Simulation summary

At the HSE06+D3 level, SbI3 (space group P6_3/mmc) shows a volume of the conventional unit cell (Z = 2) of 352.6 Å³.
According to r²SCAN, Hf5OsSb2 (space group I4/mcm) has a volume of the conventional unit cell (Z = 4) of 678.1 Å³.
According to PET-OMat-S (machine-learned potential), In2O (space group Pn-3m) has a volume of the conventional unit cell (Z = 2) of 136.7 Å³.
According to r²SCAN+rVV10, Ag2Ge3Te4 (space group C2/m) has a volume of the conventional unit cell (18 atoms) of 476.1 Å³.